First-principles data

According to r2SCAN+rVV10, Pt2TiSe5Te (space group Cm, #8) has a mean distance from the Ti site to its 8 nearest neighbours of 2.783 Å.